DFT results

At the rMS-RPBEl level, B19 TiPd (space group Pmma) shows a volume of the conventional unit cell (Z = 2) of 62.14 Å³.
At the r2SCAN meta-GGA level, Ti6GeSi2 (space group P-62m) shows a volume of the conventional unit cell (9 atoms) of 142.7 Å³.
At the r2SCAN meta-GGA level, HfVAl (space group Cm) shows a volume of the conventional unit cell of 618.5 Å³ and a number of formula units Z of 12.
According to r2SCAN+rVV10, MnS5F (space group P1) has a volume of the conventional unit cell of 143.7 Å³ and a number of formula units Z of 1.
At the r2SCAN meta-GGA level, tantalum disilicide (space group I4/mmm) shows a volume of the conventional unit cell of 87.00 Å³ and a number of formula units Z of 2.
At the r2SCAN+rVV10 level, Ni2NbAl (space group Fm-3m) shows a volume of the conventional unit cell (Z = 4) of 209.0 Å³.
According to r2SCAN meta-GGA, MoGeAs (space group C2/m) has a volume of the conventional unit cell (12 atoms) of 202.9 Å³ and a volume per atom of 16.91 Å³.
According to DFT (PBE), nickel mercury silicide (Ni2HgSi) (space group P4/mmm) has a volume of the conventional unit cell (4 atoms) of 54.31 Å³ and a volume per atom of 13.58 Å³.
According to r2SCAN meta-GGA, Sm2C2Te (space group C2/c) has a volume of the conventional unit cell of 431.4 Å³, a number of formula units Z of 4 and a volume per atom of 21.57 Å³.
According to HSE06 hybrid DFT, NaTaAs2 (space group I-42d) has a volume of the conventional unit cell (16 atoms) of 472.0 Å³.
According to SevenNet-l3i5 (machine-learned potential), AlB2P2As (space group I-4m2) has a volume of the conventional unit cell of 176.6 Å³ and a number of formula units Z of 2.
At the DFT (PBEsol) level, carbon (space group Fd-3m) shows a volume of the conventional unit cell of 44.88 Å³, a number of atoms in the cell of 8 and a volume per atom of 5.610 Å³.